First-principles data

According to r²SCAN+rVV10, GaCd₂NaTe₄ in I4̄2m, no. 121 has an effective mass of conduction electrons within the a–b plane of 0.14 m_0 and an effective mass of electrons along the crystallographic c axis of 0.15 m_0. At the r²SCAN+rVV10 level, C₁₀H₇Br₂NO₂ in P1̄, no. 2 shows an EFG Vzz (N) of -5.15 ×10²¹ V/m², a N-site field-gradient asymmetry parameter of 0.45, a magnitude of e²qQ/h at the N site of 2.54 MHz and a highest ν_NQR(N) of 2.20 MHz. According to rev-vdW-DF2, InBaP in P6₃/mmc, no. 194 (on the lattice of BaAgP) has a D(E) averaged from about 0.2 eV below to about 0.2 eV above EF of 0.333 states/eV per atom. According to r²SCAN, TlNaP₂O₇ in P1̄, no. 2 has an average atomic basin volume of sodium from Bader analysis of 8.9 Å3, an average atomic basin volume of thallium from Bader analysis of 15.2 Å3, an average atomic basin volume of phosphorus from Bader analysis of 2.8 Å3 and an average atomic basin volume of oxygen from Bader analysis of 15.5 Å3. According to a fit to the RPA's screening (on r²SCAN's bands), In₂AgAsTe₂ in I4̄m2, no. 119 has an inverse screening length μ of 1.13 Å⁻¹. At the PBEsol level, In₂Ni₃Te₂ in R3̄m, no. 166 shows an average volume per atom of 18.5 Å³ per atom. According to r²SCAN, Cu₄Ba₃As₄ in C2/m, no. 12 has a bare plasma frequency ωpl of 1.88 eV, a r.m.s. Fermi speed of 4.58 ×10⁵ m/s, an interconnect figure of merit ρλ of 67.8 ×10⁻¹⁶ Ω m², a smallest intraband plasma frequency of 0.67 eV, a Drude plasma energy (maximum over directions) of 2.88 eV and a product of bulk resistivity and mean free path (ρ0λ) along the optimal axis of 31.6 ×10⁻¹⁶ Ω m². At the HSE06 level, Zn₂GaFe₃ in P6/mmm, no. 191 (remark: not the ground state) shows a magnetic moment of 0.00 μB/atom. At the MACE-MPA-0 (machine-learned potential) level, PdNi₂Ge in P4/mmm, no. 123 shows an elastic stiffness c44 of 95.94 GPa, a Poisson's ratio (Hill) of 0.315, a longitudinal wave velocity of the polycrystalline aggregate of 5.436 km s⁻¹, an aggregate shear-wave velocity VS of 2.825 km s⁻¹ and a θD from elastic constants of 403.5 K. At the r²SCAN level, Al₂Pd₅Ge in Pbam, no. 55 shows a worst-axis resistivity scaling figure of merit ρ0 × λ of 17.7 ×10⁻¹⁶ Ω m². At the r²SCAN level, GaPdY₂ in Amm2, no. 38 shows an EFG Vzz (Pd) of 12.2 ×10²¹ V/m², a Pd-site field-gradient asymmetry parameter of 0.06, a magnitude of e²qQ/h at the Pd site of 195 MHz, a highest ν_NQR(Pd) of 58.4 MHz, an EFG Vzz (Ga) of 6.50 ×10²¹ V/m² and a Ga-site field-gradient asymmetry parameter of 0.19. According to r²SCAN, glassy Zn–Ga–Si–O (25.7 at.% Zn, 14.2 at.% Ga, 4.4 at.% Si and 55.8 at.% O) (remark: a learned potential made the glass) has a dielectric constant κ (static) of 10.625. At the HSE06 level, B₂PAs in I4̄2d, no. 122 (-1.5% uniaxial strain along [110]) shows a calculated min. direct gap of 1.955 eV. At the r²SCAN level, W₂TaLiON₄ in P6̄c2, no. 188 shows a bulk modulus B of 237 GPa. At the r²SCAN level, SnAuAgPd₃ in Pm, no. 6 shows a D(E) averaged from about 0.4 eV below to about 0.4 eV above EF of 0.295 states/eV per atom, a Γ-point frequency of the computational cell's topmost phonon branch of 190.0 cm-1 and a ΔE_mix vs. Cmmm Pd₃Ag₂Sn and Cmmm Pd₃Au₂Sn of -6.328 meV atom⁻¹. According to r²SCAN, RhZr₂Y in P4mm, no. 99 has a spectral width of the indefinite-permittivity range of 0.00 eV and a mean interband ε″ (800–2500 nm) of 42. According to r²SCAN+D4, EuLi₂GeS₄ in I4̄2m, no. 121 has a unit-cell edge length a of 6.514 Å and a unit cell dimension c of 7.640 Å. As measured, it has a = 6.545, c = 7.696 Å (tetragonal, 173 K). According to HSE06, NbMoHf in P3m1, no. 156 (remark: doubtful: it includes the strain energy of another functional's geometry) has an E_f of -0.01 eV per atom. At the r²SCAN level, CrVP₄ in Cm, no. 8 shows a bare plasma frequency ωpl of 0.86 eV, a r.m.s. Fermi speed of 1.57 ×10⁵ m/s, an interconnect figure of merit ρλ of 135 ×10⁻¹⁶ Ω m², a smallest intraband plasma frequency of 0.63 eV, a Drude plasma energy (maximum over directions) of 1.17 eV and a product of bulk resistivity and mean free path (ρ0λ) along the optimal axis of 93.8 ×10⁻¹⁶ Ω m². According to r²SCAN+rVV10, TaAgCs₂S₄ in Fddd, no. 70 has an average on-site harmonic force constant for cesium of 27 N/m, an average on-site harmonic force constant for silver of 66 N/m, an average on-site harmonic force constant for tantalum of 443 N/m and an average on-site harmonic force constant for sulfur of 134 N/m. At the r²SCAN level, CaPbZn2F8 in I-4 shows an energy spacing of the two uppermost valence bands of 1.08 eV. According to r²SCAN+rVV10, MnSb₂Se₄ in R3̄m, no. 166 has a largest atomic magnetic moment of 4.39 Bohr magnetons, a μ_0M_s of 0.00 T and an energy advantage of parallel spin alignment over the best alternative arrangement of -2 meV per magnetic atom. According to the RPA on the bulk modulus (on r²SCAN's orbitals), NiCuCd2Zn2 in P4mm has a bulk modulus K calculated within the RPA of 95 GPa. At the r²SCAN+rVV10 level, Rb2TlHgCl5 in Cmcm shows a 4p orbital population per Rb atom (occupied states) of 6.0, a VBM-referenced center of mass of the occupied Rb 4p partial DOS of -9.79 eV, a 6s orbital population per Tl atom (occupied states) of 1.9, a VBM-referenced center of mass of the occupied Tl 6s partial DOS of -3.64 eV, a 6p orbital population per Tl atom (occupied states) of 0.9 and a 5d orbital population per Hg atom (occupied states) of 10.